First-principles data

formula	symmetry	case	functional	remark	result
Mg17PtAl11	Cm	-	r²SCAN	metallic, and in good metals electrons carry most of the heat	B/G 2.16; longitudinal wave velocity 5.92 km s⁻¹; speed of sound (transverse waves) 3.17 km s⁻¹; vm 3.54 km s⁻¹; ΘD 393 K; κ_min 0.95 W/m·K
amorphous Hf56La44 oxide	-	-	r2SCAN+rVV10	a learned potential made the glass; this method failed its lab check; its conductivities tend to be low	vibrational thermal conductivity at 100 K in the Allen–Feldman model 0.423 W/m·K; vibrational thermal conductivity at 150 K in the Allen–Feldman model 0.560 W/m·K; vibrational thermal conductivity at 200 K in the Allen–Feldman model 0.658 W/m·K; vibrational thermal conductivity at 250 K in the Allen–Feldman model 0.725 W/m·K; vibrational thermal conductivity at 400 K in the Allen–Feldman model 0.828 W/m·K; vibrational thermal conductivity at 500 K in the Allen–Feldman model 0.858 W/m·K
Sc2SiS	R-3m	conduction-band electrons	HSE06 + SOC	-	Seebeck coefficient at 300 K and a carrier concentration of 1e+18 cm⁻³ -4 μV K⁻¹; Seebeck coefficient at 300 K and a carrier concentration of 1e+19 cm⁻³ -4 μV K⁻¹; Seebeck coefficient at 300 K and a carrier concentration of 1e+20 cm⁻³ -4 μV K⁻¹; Seebeck coefficient at 300 K and a carrier concentration of 1e+21 cm⁻³ -6 μV K⁻¹
SrPtP2O8	C2/c	-	r²SCAN	-	shear elastic modulus 44.8 GPa; Young's modulus 114 GPa; transverse contraction ratio 0.27; density ρ 5.11 g/cc; incompressibility K 73.6 GPa; universal anisotropy index A^U 0.90
Ti2CrAl2CuS8	Cm	-	r²SCAN	-	mean Bader atomic volume of copper 13.5 Å^3; mean Bader atomic volume of aluminum 5.2 Å^3; mean Bader atomic volume of chromium 9.8 Å^3; mean Bader atomic volume of titanium 9.6 Å^3; mean Bader atomic volume of sulfur 24.8 Å^3
monazite-type calcium selenate	-	hole carriers	HSE06 + SOC	The holes are so heavy that they may hop rather than move in bands, which the calculation assumes	Seebeck coefficient at 300 K and a carrier concentration of 1e+18 cm⁻³ 763 μV K⁻¹; Seebeck coefficient at 300 K and a carrier concentration of 1e+19 cm⁻³ 565 μV K⁻¹; Seebeck coefficient at 300 K and a carrier concentration of 1e+20 cm⁻³ 367 μV K⁻¹; Seebeck coefficient at 300 K and a carrier concentration of 1e+21 cm⁻³ 174 μV K⁻¹
P63mc GaN(10-10) covered by Pnma GdGaO3(110)	-	-	r2SCAN+rVV10	-	ideal work of separation 2.00 J/m^2; minimum atom–atom distance between film and substrate 1.88 Å; interfacial dipole -0.450 eV
ZnCd3BeTe5	R3m	-	r²SCAN	-	lowest Γ-point phonon frequency excluding acoustic modes (imaginary reported as negative) 22.80 cm^-1; mean phonon thermal conductivity κph at a temperature of 300 K 3.567 W/m·K; κL (⊥ c, 300 K) 3.804 W/m·K; average lattice thermal conductivity of the isotopically pure crystal at 300 K 3.632 W/m·K
C12H14CdCl4N2	P21/c	-	r2SCAN+rVV10	-	average N Bader charge -1.19 e; average H Bader charge 0.25 e; average Cd Bader charge 1.22 e; average C Bader charge 0.03 e; average Cl Bader charge -0.70 e
InSc2YN	P4/mmm	+3% biaxial strain in the (100) plane, other dimensions held	MACE-MPA-0 (machine-learned potential)	-	E(ε) − E(0) 20.34 meV atom⁻¹; direction-averaged in-plane stress σip (positive for tension) 5.278 GPa
La3Pd4Zn4	C2/m	Ga substituting for Zn, 1 in 12	BEEF-vdW	-	DOS within ~0.4 eV of EF 0.567 states/eV per atom
Al2CuAgSe4	I-4	-	PBEsol	-	formation energy from the elements -0.6 eV per atom